Simulation summary

We ran optB88-vdW on Bi3S4 (R-3m) and found that its unit cell volume (hexagonal axes, 21 atoms) is 561.0 Å³.
When iron (Fm-3m) is calculated with DFT-r2SCAN (remark: doubtful), the unit cell volume (4 atoms) is 48.53 Å³.
We ran rSCAN on the Ti-Mo-W-Al compound TiMoWAl (P4mm) and found that its unit cell volume (Z = 1) is 62.77 Å³.
When In3GaP3Sb (Cm) is calculated with DFT-HSE06, the unit cell volume is 421.5 Å³ and the number of atoms in the cell is 16.
We ran DFT-r2SCAN on YHfFe4 (F-43m) and found that its unit cell volume (Z = 4) is 371.8 Å³.
When CdHgZn6S8 (P3m1) is calculated with Stillinger-Weber (force field), the unit cell volume (16 atoms) is 336.2 Å³ and the volume per atom is 21.01 Å³.
When β-tin(II) sulfide (Cmcm) is calculated with MACE-MPA-0+D3(BJ) (machine-learned potential), the unit cell volume (8 atoms) is 189.9 Å³.
We ran PET-OMat-S (machine-learned potential) on L12 Ni3Sn and found that its unit cell volume is 51.61 Å³ and its number of formula units Z is 1.
We ran PET-OMat-S (machine-learned potential) on Hg3Zn2Te5 (I-4m2) and found that its unit cell volume (20 atoms) is 676.5 Å³.
We ran PET-OMAD-S (machine-learned potential) on molybdenum gallium carbide (Mo2GaC) (P-6m2) and found that its unit cell volume is 51.06 Å³, its number of formula units Z is 1 and its volume per atom is 12.77 Å³.
When nickel orthotitanate (Fd-3m) is calculated with DFT-PBEsol, the unit cell volume (56 atoms) is 565.0 Å³.
We ran optB88-vdW on HfSe4Te (C2/m) and found that its unit cell volume is 327.5 Å³ and its number of atoms in the cell is 12.
When perovskite rubidium calcium hydride is calculated with r²SCAN+rVV10, the unit cell volume (5 atoms) is 90.55 Å³ and the volume per atom is 18.11 Å³.
When AsSbSn3 (R-3m) is calculated with r²SCAN+rVV10, the unit cell volume (hexagonal axes) is 3245 Å³ and the number of atoms in the cell is 120.
We ran DFT (LDA) on AlGaS2Se (Cm) and found that its unit cell volume is 216.3 Å³ and its number of formula units Z is 2.
When ordered Ta0.5Nb0.5N (P-6m2) is calculated with PET-OMat-S (machine-learned potential), the unit cell volume (4 atoms) is 43.35 Å³.
We ran DFT-HSE06 on Ti4O7 (P-1) and found that its unit cell volume is 234.3 Å³ and its number of formula units Z is 2.
When ordered PtTe0.25Se0.75 (Cm) is calculated with vdW-DF3-opt2, the unit cell volume is 328.6 Å³, the number of atoms in the cell is 16 and the volume per atom is 20.54 Å³.
When La4OSi2 (I4/mmm) is calculated with MACE-MPA-0 (machine-learned potential), the unit cell volume is 371.1 Å³ and the number of atoms in the cell is 14.
When cubic strontium stannate is calculated with DFT-r2SCAN, the unit cell volume is 67.10 Å³, the number of formula units Z is 1 and the volume per atom is 13.42 Å³.
When manganese platinum antimonide (MnPtSb) (F-43m) is calculated with SevenNet-0 (machine-learned potential), the unit cell volume (12 atoms) is 242.3 Å³ and the volume per atom is 20.19 Å³.
We ran DFT-PBE on the Nb-Rh compound NbRh3 (Pm-3m) and found that its unit cell volume (Z = 1) is 58.92 Å³.
When AsGa3P3Sb (R3m) is calculated with DFT-PBEsol, the unit cell volume (hexagonal axes) is 544.3 Å³ and the number of atoms in the cell is 24.
When CSi7 (C2/m) is calculated with DFT-r2SCAN, the unit cell volume is 297.4 Å³ and the number of formula units Z is 2.